Simulation summary

## IrLaSb₂ in Cmmm, No. 65
r²SCAN+rVV10 results
nearest neighbours (Ir–Sb): 2.66 Å
nearest neighbours (La–Ir): 2.93 Å

## Na₂HPO₃·5H₂O in Pmn2₁, No. 31
r²SCAN+rVV10 results
elastic constant (C44): 17.9 GPa
elastic constant (C55): 7.9 GPa
elastic constant (C66): 9.2 GPa

## CdLiSb in P6₃mc, No. 186
PET-OMat-S (machine-learned potential) results
elastic constant C44: 11.84 GPa
Poisson's ratio (Hill average): 0.272
longitudinal speed of sound in a polycrystal: 2.949 km/s
transverse speed of sound in a polycrystal: 1.651 km/s
elastic Debye temperature: 186.7 K

## F₂₄IIn₄KP₄ in I4, No. 79, gap: G0W0
G₀W₀@r²SCAN results
computed least direct gap by G0W0, before the exciton: 6.71 eV